At the r2SCAN+rVV10 with HSE06 band edges level, a tellurium dopant on an antimony site (Te(Sb)) in rhombohedral SbI3 shows an unpaired-spin count for q = +1 of 0.00, an unpaired-spin count for q = 0 of 1 and an unpaired-spin count for q = -1 of 0.00.